ordered Hf0.5Zr1.5S3 in C2/m, S-site C (C_{S}) (site 2 of 2), 1 in 18 by AM05 (remark: doubtful: the cells may differ in a second way, such as a distortion that only some of them made, so their differences needn't come from the stated change) => density of states within about 0.4 eV of the Fermi energy 0.366 states/eV per atom
SnAlTa3Zr in Aem2, 1 + 1 superlattice by DFT (PBEsol) => density of states within about 0.4 eV of the Fermi energy 0.640 states/eV per atom
Hg4SrAs2 in R-3m by LAK => density of states within about 0.4 eV of the Fermi energy 0.312 states/eV per atom
Al4W2Sc in I4/mmm, Al-site Sn (Sn_{Al}), 1 in 16 by HSE06 hybrid DFT => density of states within about 0.4 eV of the Fermi energy 0.333 states/eV per atom
Al2CuO4 in I4_1/amd, Cu-site Se (Se_{Cu}), 1 in 4 by r2SCAN meta-GGA => density of states within about 0.4 eV of the Fermi energy 0.272 states/eV per atom, spin polarisation near the Fermi level -79.13 %, net magnetic moment of the simulation cell (spin only) 1 μB, maximum local spin moment 0.312 μB
NiAs-type CuSn, Cu-site Ga (Ga_{Cu}), 1 in 16 by SOGGA (remark: doubtful) => density of states within about 0.4 eV of the Fermi energy 0.331 states/eV per atom
Sc2Mn2NiRh3 in Fmmm by DFT (PBEsol) => density of states within about 0.4 eV of the Fermi energy 0.514 states/eV per atom, spin polarisation near the Fermi level 11.49 %, polycrystalline shear modulus in the Voigt-Reuss-Hill approximation 65.49 GPa, Young's modulus (Voigt–Reuss–Hill average) 173.3 GPa, maximum phonon frequency at Γ (simulation cell) 292.3 1/cm, maximum local spin moment 3.696 μB
Ti2Pd5 in P-1 by DFT (PBEsol) => density of states within about 0.4 eV of the Fermi energy 0.722 states/eV per atom
Rh6Mn2B in Fm-3m, neutral H at an interstitial site (H_{i}), 36-atom cell by r2SCAN meta-GGA => density of states within about 0.4 eV of the Fermi energy 0.905 states/eV per atom, spin polarisation near the Fermi level 30.11 %, net magnetic moment of the simulation cell (spin only) 33.15 μB
ordered NbReS0.5Te3.5 in P3m1 by r2SCAN meta-GGA => density of states within about 0.4 eV of the Fermi energy 0.474 states/eV per atom, maximum local spin moment 0.798 μB
Hf3Zr3CN5 in Pmm2 by r²SCAN+rVV10 => density of states within about 0.4 eV of the Fermi energy 0.262 states/eV per atom
ordered Hf0.5Zr0.5V3Ge2 in Amm2, on the lattice of HfZrTi6Ge4 by MS-B86bl => density of states within about 0.4 eV of the Fermi energy 0.584 states/eV per atom